Simulation summary

- AgBe3AlTe5 (space group P1): hybrid DFT (HSE06) volume of the conventional unit cell (Z = 1) 253.8 Å³
- Sr$_{4}$AuHg$_{3}$ (space group Pmm2, No. 25): vdW-DF2 volume of the conventional unit cell 269.2 Å³, number of formula units Z 1